Calculated properties

crystal & space group & functional & result \\
\hline
FeSO$_4$ & Pnma & r2SCAN+U & centroid of the Fe-projected phonon DOS 187 1/cm; centroid of the S-projected phonon DOS 692 1/cm; centroid of the O-projected phonon DOS 518 1/cm \\
cubic Na$_2$WO$_4$ & - & r2SCAN meta-GGA & centroid of the Na-projected phonon DOS 200 1/cm; centroid of the W-projected phonon DOS 193 1/cm; centroid of the O-projected phonon DOS 455 1/cm \\
Ag₂HgSnTe₃S & Cm & r2SCAN+rVV10 & mean vibrational frequency 111 1/cm; equivalent Debye temperature for the first phonon frequency moment 213 K; width of the widest forbidden frequency range between phonon bands 61 1/cm; energy of zero-point lattice vibrations 20.6 meV per atom; isochoric specific heat capacity (298 K) 0.203 J g⁻¹ K⁻¹ \\
Sr5Ga2F16 & Ccce & r2SCAN meta-GGA & centroid of the Sr-projected phonon DOS 137 1/cm; centroid of the Ga-projected phonon DOS 267 1/cm; centroid of the F-projected phonon DOS 278 1/cm \\
alpha-Na$_2$PtO$_3$ & - & r2SCAN meta-GGA & centroid of the Na-projected phonon DOS 234 1/cm; centroid of the Pt-projected phonon DOS 191 1/cm; centroid of the O-projected phonon DOS 460 1/cm \\
LiNbO3-type FeScO3 & R3c & r2SCAN+U & centroid of the Fe-projected phonon DOS 246 1/cm; centroid of the Sc-projected phonon DOS 279 1/cm; centroid of the O-projected phonon DOS 429 1/cm \\
Mg$_5$MnSb$_4$ & P3m1 & r2SCAN+rVV10 & centroid of the Mg-projected phonon DOS 192 1/cm; centroid of the Mn-projected phonon DOS 138 1/cm; centroid of the Sb-projected phonon DOS 101 1/cm \\
Sc$_2$MoO$_6$ & P4$_2$/mnm & r2SCAN meta-GGA & centroid of the Sc-projected phonon DOS 259 1/cm; centroid of the Mo-projected phonon DOS 250 1/cm; centroid of the O-projected phonon DOS 430 1/cm \\
Cd$_2$Mn$_3$O$_8$ & C2/m & r2SCAN+U & centroid of the Cd-projected phonon DOS 134 1/cm; centroid of the Mn-projected phonon DOS 342 1/cm; centroid of the O-projected phonon DOS 468 1/cm \\
BaMn(PO$_4$)F$_2$ & P2$_1$/c & r2SCAN+U & centroid of the Ba-projected phonon DOS 96 1/cm; centroid of the Mn-projected phonon DOS 292 1/cm; centroid of the P-projected phonon DOS 630 1/cm; centroid of the O-projected phonon DOS 495 1/cm; centroid of the F-projected phonon DOS 280 1/cm \\
K$_4$HgP$_2$ & R-3m & r2SCAN+rVV10 & centroid of the K-projected phonon DOS 103 1/cm; centroid of the Hg-projected phonon DOS 69 1/cm; centroid of the P-projected phonon DOS 197 1/cm \\
Mn$_3$Fe$_2$Ge$_3$ & P6$_3$/mcm & r2SCAN meta-GGA & centroid of the Mn-projected phonon DOS 170 1/cm; centroid of the Fe-projected phonon DOS 203 1/cm; centroid of the Ge-projected phonon DOS 185 1/cm \\
Nb$_3$Te$_2$ & I4/mmm & r2SCAN+rVV10 & centroid of the Nb-projected phonon DOS 170 1/cm; centroid of the Te-projected phonon DOS 119 1/cm \\
Cu₂MgSiTe₃S & Cm & r2SCAN+rVV10 & centroid of the Cu-projected phonon DOS 121 1/cm; centroid of the Mg-projected phonon DOS 226 1/cm; centroid of the Si-projected phonon DOS 328 1/cm; centroid of the Te-projected phonon DOS 114 1/cm; centroid of the S-projected phonon DOS 261 1/cm \\
La2Cl5 & P21/m & r2SCAN+rVV10 & centroid of the La-projected phonon DOS 111 1/cm; centroid of the Cl-projected phonon DOS 168 1/cm \\